Calculated properties

BPS4 (boron thiophosphate) (I222, orthorhombic), As_S; HSE06; (0/+) CTL above the VBM: 0.89 eV; (0/+) CTL below the CBM: 2.19 eV; (-/0) CTL above the VBM: 2.19 eV; (-/0) CTL below the CBM: 0.89 eV
Mg2(BO3)F (Pnma), F on O's site, site 4c at 0.03 0.25 0.86; DD-RSH-CAM; (-/+) CTL above the VBM: 6.79 eV; (-/+) CTL below the CBM: 2.48 eV
La2ZnPdO6 (P21/c), V on Zn's site; r2SCAN with HSE06 band edges (remark: further charges may be stable); (2+/3+) CTL above the VBM: 1.58 eV; (2+/3+) CTL below the CBM: 1.35 eV; (+/2+) CTL above the VBM: 2.00 eV; (+/2+) CTL below the CBM: 0.94 eV
MgZn2S3 (Imm2, orthorhombic), Zn_S, Wyckoff 4d, x = 0, y = 0.17, z = 0.26; r2SCAN with HSE06 band edges (remark: further charges may be stable); (+/2+) CTL above the VBM: 1.81 eV; (+/2+) CTL below the CBM: 1.88 eV; (0/+) CTL above the VBM: 2.10 eV; (0/+) CTL below the CBM: 1.59 eV; (-/0) CTL above the VBM: 3.20 eV; (-/0) CTL below the CBM: 0.50 eV
beta-lutetium pyrosilicate, V_O, 2c site (0, 0, 0.5); DD-RSH-CAM (remark: further charges may be stable); (0/2+) CTL above the VBM: 5.61 eV; (0/2+) CTL below the CBM: 2.93 eV
Ag2Al2TeSe3 (C2, monoclinic), V_Se, 4c site (0.25, 0.27, 0.71); HSE06; (0/2+) CTL above the VBM: 0.65 eV; (0/2+) CTL below the CBM: 1.55 eV; (-/0) CTL above the VBM: 1.82 eV; (-/0) CTL below the CBM: 0.37 eV
Ba2MgSi2O7 (C2/c), Mg vacancy; DD-RSH-CAM; (2-/-) CTL above the VBM: 3.58 eV; (2-/-) CTL below the CBM: 4.88 eV
SrGa2O4 (strontium gallate) (P2_1/c, monoclinic), Li_Sr, 4e (0.46, 0.74, 0.15); HSE06; (-/0) CTL above the VBM: 1.15 eV; (-/0) CTL below the CBM: 3.78 eV
Sr2(NO3)(OH)3 (P-62m, hexagonal), F_O; HSE06; (0/+) CTL above the VBM: 1.22 eV; (0/+) CTL below the CBM: 3.52 eV; (-/0) CTL above the VBM: 1.92 eV; (-/0) CTL below the CBM: 2.83 eV
InSiSe3 (C2/m, monoclinic), Cl_Se, site multiplicity 4, Wyckoff letter i, coordinates 0.31, 0, 0.39; r2SCAN+rVV10 with HSE06 band edges; (-/+) CTL above the VBM: 1.06 eV; (-/+) CTL below the CBM: 0.19 eV
Ca9CdO10 (C2/m, monoclinic), Ca_i; HSE06 (remark: further charges may be stable); (0/2+) CTL above the VBM: 4.24 eV; (0/2+) CTL below the CBM: 0.85 eV
RbTi2Br9 (P2/c, monoclinic), vanadium incorporated on the Ti sublattice; r2SCAN+rVV10 with HSE06 band edges; (0/+) CTL above the VBM: 0.61 eV; (0/+) CTL below the CBM: 2.08 eV; (-/0) CTL above the VBM: 1.75 eV; (-/0) CTL below the CBM: 0.94 eV
hexagonal tungsten bronze-type aluminium fluoride, Al_i; DD-RSH-CAM; (+/3+) CTL above the VBM: 8.16 eV; (+/3+) CTL below the CBM: 7.48 eV; (0/+) CTL above the VBM: 12.27 eV; (0/+) CTL below the CBM: 3.37 eV; (-/0) CTL above the VBM: 14.48 eV; (-/0) CTL below the CBM: 1.16 eV
ZnBr2 (I41/acd), Br vacancy, site 32g at 0.01 -0.0 0.88; DD-RSH-CAM; (-/+) CTL above the VBM: 3.95 eV; (-/+) CTL below the CBM: 2.21 eV
monoclinic gallium(III) oxide, V_O-S_O complex; PBE0 (remark: S_O–v_O(+6) may not be converged; the host may rearrange around S_O–v_O(+6)); (4+/6+) CTL above the VBM: 0.80 eV
CdS (cadmium sulphide) (P6_3mc, hexagonal), Cl_S, site at 0 0 0.13, multiplicity 2, Wyckoff letter a; r2SCAN+rVV10 with HSE06 band edges; (0/+) CTL above the VBM: 2.14 eV; (0/+) CTL below the CBM: 0.03 eV